Computed values

crystal	symmetry	system	experiment	theory	remark	result
CrB4	Im-3m	-	-	PBEsol+DMFT at 600 K with a fixed double counting, paramagnetic	-	paramagnet's gap by DMFT 0.0 eV; mass enhancement by DMFT 1.09; electronic heat capacity coefficient γ by DMFT, per formula unit 1.2 mJ/(mol K²); instantaneous local moment by DMFT 1.698 μB; lasting local moment by DMFT 0.07 μB
Ca3LaFe4Si4	No. 99	double counting: fixed, bands: r2scan, kelvin: 600	-	r2SCAN+DMFT at 600 K with a fixed double counting, paramagnetic	-	paramagnet's gap by DMFT 0.0 eV; paramagnet's largest lasting local moment along one axis by DMFT 0.58 μB; largest instantaneous local moment along one axis by DMFT 1.83 μB
Ba2Ni3	No. 164	double counting: fixed, bands: pbesol, kelvin: 600	-	PBEsol+DMFT at 600 K with a fixed double counting, paramagnetic	-	paramagnet's gap by DMFT 0.0 eV; mass enhancement by DMFT 1.48; electronic heat capacity coefficient γ by DMFT, per formula unit 16.2 mJ/(mol K²); paramagnet's largest lasting local moment along one axis by DMFT 0.16 μB; largest instantaneous local moment along one axis by DMFT 0.98 μB
InRu2O6	No. 136	j: 1.0, double counting: following, bands: r2scan, kelvin: 600	-	r2SCAN+DMFT at 600 K with J = 1 eV, paramagnetic	-	paramagnet's gap by DMFT 0.0 eV; paramagnet's largest lasting local moment along one axis by DMFT 2.03 μB; largest instantaneous local moment along one axis by DMFT 2.42 μB
TiTa2FeCoGeC3	No. 99	double counting: fixed, bands: r2scan, kelvin: 600	-	r2SCAN+DMFT at 600 K with a fixed double counting, paramagnetic	-	paramagnet's gap by DMFT 0.0 eV; paramagnet's largest lasting local moment along one axis by DMFT 0.62 μB; largest instantaneous local moment along one axis by DMFT 1.81 μB
LuCr2Ga4	I4/mmm	double counting: fixed, bands: r2scan, kelvin: 600	-	r2SCAN+DMFT at 600 K with a fixed double counting, paramagnetic	-	paramagnet's gap by DMFT 0.0 eV; mass enhancement by DMFT 1.46; electronic heat capacity coefficient γ by DMFT, per formula unit 15.0 mJ/(mol K²); paramagnet's largest lasting local moment along one axis by DMFT 0.46 μB; largest instantaneous local moment along one axis by DMFT 2.03 μB
Li4NbV2Mo5N12	No. 150	double counting: following, bands: r2scan, kelvin: 600	-	r2SCAN+DMFT at 600 K, paramagnetic	-	paramagnet's gap by DMFT 0.0 eV; paramagnet's largest lasting local moment along one axis by DMFT 0.60 μB; largest instantaneous local moment along one axis by DMFT 1.65 μB
LiZnCo4Mo2N8	No. 111	double counting: fixed, bands: r2scan, kelvin: 600	-	r2SCAN+DMFT at 600 K with a fixed double counting, paramagnetic	-	paramagnet's gap by DMFT 0.0 eV; paramagnet's largest lasting local moment along one axis by DMFT 1.21 μB; largest instantaneous local moment along one axis by DMFT 1.90 μB
zinc-blende chromium nitride	-	double counting: fixed, bands: pbesol, kelvin: 600	-	PBEsol+DMFT at 600 K with a fixed double counting, paramagnetic	-	paramagnet's gap by DMFT 0.0 eV; paramagnet's largest lasting local moment along one axis by DMFT 1.75 μB; largest instantaneous local moment along one axis by DMFT 2.44 μB
L12 Co3Pt	-	double counting: fixed, bands: r2scan, kelvin: 600	-	r2SCAN+DMFT at 600 K with a fixed double counting, paramagnetic	-	paramagnet's gap by DMFT 0.0 eV
Dy2Mo3Si4	No. 14	-	-	PBEsol+DMFT at 600 K with a fixed double counting, paramagnetic	4f levels left out; 4f moments left out	paramagnet's gap by DMFT 0.0 eV; mass enhancement by DMFT 1.10; electronic heat capacity coefficient γ by DMFT, per formula unit 7.6 mJ/(mol K²); instantaneous local moment by DMFT 1.77 μB; lasting local moment by DMFT 0.10 μB
TmFePt6	No. 123	double counting: fixed, bands: pbesol, kelvin: 600	-	PBEsol+DMFT at 600 K with a fixed double counting, paramagnetic	4f levels left out; 4f moments left out	paramagnet's gap by DMFT 0.0 eV; paramagnet's largest lasting local moment along one axis by DMFT 3.00 μB; largest instantaneous local moment along one axis by DMFT 3.14 μB
Sr2NdMn2O7	I4/mmm	double counting: following, bands: pbesol, kelvin: 600	-	PBEsol+DMFT at 600 K, paramagnetic	4f levels left out; 4f moments left out	paramagnet's gap by DMFT 0.0 eV; paramagnet's largest lasting local moment along one axis by DMFT 3.38 μB; largest instantaneous local moment along one axis by DMFT 3.556 μB
Mg2V2Rh5Al	No. 166	double counting: fixed, bands: r2scan, kelvin: 600	-	r2SCAN+DMFT at 600 K with a fixed double counting, paramagnetic	-	paramagnet's gap by DMFT 0.0 eV; mass enhancement by DMFT 1.40; electronic heat capacity coefficient γ by DMFT, per formula unit 39.7 mJ/(mol K²); paramagnet's largest lasting local moment along one axis by DMFT 0.54 μB; largest instantaneous local moment along one axis by DMFT 1.83 μB
A15 Nb3Te	-	-	band gap = 0 eV (A15, a metal, no gap)	r2SCAN+DMFT at 600 K with a fixed double counting, paramagnetic	-	paramagnet's gap by DMFT 0.0 eV; mass enhancement by DMFT 1.08; electronic heat capacity coefficient γ by DMFT, per formula unit 5.5 mJ/(mol K²); largest instantaneous local moment along one axis by DMFT 1.72 μB; paramagnet's largest lasting local moment along one axis by DMFT 0.10 μB
NbFeGe	No. 62	double counting: fixed, bands: pbesol, kelvin: 600	-	PBEsol+DMFT at 600 K with a fixed double counting, paramagnetic	-	paramagnet's gap by DMFT 0.0 eV; mass enhancement by DMFT 3.33; electronic heat capacity coefficient γ by DMFT, per formula unit 44.9 mJ/(mol K²); paramagnet's largest lasting local moment along one axis by DMFT 1.40 μB; largest instantaneous local moment along one axis by DMFT 2.13 μB
Zr2FeN	P63/mmc	double counting: fixed, bands: r2scan, kelvin: 600	-	r2SCAN+DMFT at 600 K with a fixed double counting, paramagnetic	-	paramagnet's gap by DMFT 0.0 eV
GaCr2TiN2	P63/mmc	double counting: fixed, bands: r2scan, kelvin: 600	-	r2SCAN+DMFT at 600 K with a fixed double counting, paramagnetic	-	paramagnet's gap by DMFT 0.0 eV; paramagnet's largest lasting local moment along one axis by DMFT 1.34 μB; largest instantaneous local moment along one axis by DMFT 2.32 μB
Co3Si	No. 225	double counting: fixed, bands: pbesol, kelvin: 600	Co3Si (phase not stated): band gap = 0 eV (metallic, no gap)	PBEsol+DMFT at 600 K with a fixed double counting, paramagnetic	-	paramagnet's gap by DMFT 0.0 eV; paramagnet's largest lasting local moment along one axis by DMFT 1.60 μB; largest instantaneous local moment along one axis by DMFT 1.85 μB
zinc-blende manganese mononitride	No. 216	double counting: fixed, bands: r2scan, kelvin: 600	-	r2SCAN+DMFT at 600 K with a fixed double counting, paramagnetic	-	paramagnet's gap by DMFT 0.0 eV; paramagnet's largest lasting local moment along one axis by DMFT 0.26 μB; largest instantaneous local moment along one axis by DMFT 1.85 μB
MnTeS	No. 156	-	-	r2SCAN+DMFT at 600 K with a fixed double counting, paramagnetic	-	paramagnet's gap by DMFT 0.0 eV; largest instantaneous local moment along one axis by DMFT 3.25 μB; lasting local moment by DMFT 2.97 μB
ZrTiAs	No. 139	-	-	PBEsol+DMFT at 600 K with a fixed double counting, paramagnetic	-	paramagnet's gap by DMFT 0.0 eV; mass enhancement by DMFT 1.22; electronic heat capacity coefficient γ by DMFT, per formula unit 4.4 mJ/(mol K²); instantaneous local moment by DMFT 1.648 μB; lasting local moment by DMFT 0.23 μB
Mn2CoGe	No. 44	-	-	r2SCAN+DMFT at 600 K with a fixed double counting, paramagnetic	-	paramagnet's gap by DMFT 0.0 eV; largest instantaneous local moment along one axis by DMFT 3.21 μB; lasting local moment by DMFT 2.87 μB
Zr2Nb4Mn7	No. 166	double counting: fixed, bands: pbesol, kelvin: 600	-	PBEsol+DMFT at 600 K with a fixed double counting, paramagnetic	-	paramagnet's gap by DMFT 0.0 eV; mass enhancement by DMFT 1.57; electronic heat capacity coefficient γ by DMFT, per formula unit 66.0 mJ/(mol K²); paramagnet's largest lasting local moment along one axis by DMFT 0.66 μB; largest instantaneous local moment along one axis by DMFT 2.15 μB
Fe7Al3	No. 12	-	-	PBEsol+DMFT at 600 K with a fixed double counting, paramagnetic	-	paramagnet's gap by DMFT 0.0 eV; largest instantaneous local moment along one axis by DMFT 2.41 μB; paramagnet's largest lasting local moment along one axis by DMFT 1.97 μB
Li2NiN	No. 63	double counting: fixed, bands: r2scan, kelvin: 600	-	r2SCAN+DMFT at 600 K with a fixed double counting, paramagnetic	-	paramagnet's gap by DMFT 0.0 eV; paramagnet's largest lasting local moment along one axis by DMFT 0.21 μB; largest instantaneous local moment along one axis by DMFT 1.05 μB
ThCo2Ni3	No. 65	-	-	r2SCAN+DMFT at 600 K with a fixed double counting, paramagnetic	-	paramagnet's gap by DMFT 0.0 eV; largest instantaneous local moment along one axis by DMFT 1.48 μB; paramagnet's largest lasting local moment along one axis by DMFT 0.47 μB
ScCo2Sn	No. 139	double counting: fixed, bands: pbesol, kelvin: 600	-	PBEsol+DMFT at 600 K with a fixed double counting, paramagnetic	-	paramagnet's gap by DMFT 0.0 eV; mass enhancement by DMFT 1.88; electronic heat capacity coefficient γ by DMFT, per formula unit 31.3 mJ/(mol K²); paramagnet's largest lasting local moment along one axis by DMFT 0.50 μB; largest instantaneous local moment along one axis by DMFT 1.43 μB
ullmannite-type PdSbS	-	-	-	PBEsol+DMFT at 600 K with a fixed double counting, paramagnetic	-	paramagnet's gap by DMFT 0.0 eV; mass enhancement by DMFT 1.04; electronic heat capacity coefficient γ by DMFT, per formula unit 1.9 mJ/(mol K²); largest instantaneous local moment along one axis by DMFT 0.82 μB; paramagnet's largest lasting local moment along one axis by DMFT 0.00 μB
Ti3SnO	No. 221	double counting: fixed, bands: r2scan, kelvin: 600	-	r2SCAN+DMFT at 600 K with a fixed double counting, paramagnetic	-	paramagnet's gap by DMFT 0.0 eV; lasting local moment by DMFT 0.52 μB; instantaneous local moment by DMFT 1.662 μB
Hf3TiN4	No. 65	double counting: following, bands: pbesol, kelvin: 600	-	PBEsol+DMFT at 600 K, paramagnetic	-	paramagnet's gap by DMFT 0.0 eV; mass enhancement by DMFT 1.15; electronic heat capacity coefficient γ by DMFT, per formula unit 8.0 mJ/(mol K²); lasting local moment by DMFT 0.20 μB; instantaneous local moment by DMFT 1.461 μB
Th2CoC2	No. 139	double counting: fixed, bands: r2scan, kelvin: 600	-	r2SCAN+DMFT at 600 K with a fixed double counting, paramagnetic	-	paramagnet's gap by DMFT 0.0 eV; paramagnet's largest lasting local moment along one axis by DMFT 0.60 μB; largest instantaneous local moment along one axis by DMFT 1.52 μB